| compound | symmetry | method | powder SHG coefficient [pm/V] | max. d_SHG (all polarizations parallel) [pm/V] | Miller's delta [pm/V] |
|---|---|---|---|---|---|
| HgBeTe2 | P-4m2, #115 | DFT-r2SCAN | 67.2 | 91.8 | 0.107 |
| CdSbP | C2, #5 | DFT-r2SCAN | 42.7 | 67.4 | 0.013 |
| YSc(AsO4)2 | I-4m2 | DFT-r2SCAN | 1.04 | 1.42 | 0.059 |
| C5H9ErN2O8 | C222_1, #20 | DFT-r2SCAN | 0.25 | 0.34 | 0.074 |
| Ca3GeS4 | Pmm2 | DFT-r2SCAN | 102 | 180 | 0.536 |
| KSb4F13 | I-4, #82 | DFT-r2SCAN | 0.22 | 0.30 | 0.055 |
| ordered In1.5Ga0.5O3 | Cmc2_1, #36 | DFT-r2SCAN | 1.29 | 2.07 | 0.032 |
| ordered Hg0.25Zn0.75Se | Pmn2_1, #31 | DFT-r2SCAN | 22.5 | 45.0 | 0.096 |